{"formula": "Ba5AsI5", "sg": "C2/m", "xc": "r²SCAN+rVV10", "volume per atom [A^3/atom]": 44.0}
{"formula": "USiS", "sg": "P4/nmm", "case": "ε_biax = +1.6% in the (001) plane", "xc": "HISS", "net spin moment [μ_B/atom]": 0.66}
{"formula": "SnHf2S5Se", "sg": "P3m1", "case": "ε_biax = -1.5% in the (0001) plane", "xc": "HSE06+D3", "theoretical E_gap [eV]": 1.06}
{"formula": "Fr2IF", "sg": "P4/nmm", "xc": "r²SCAN+rVV10", "conduction-band effective mass parallel to the ab plane [m_0]": 0.32, "me* along c [m_0]": 0.40}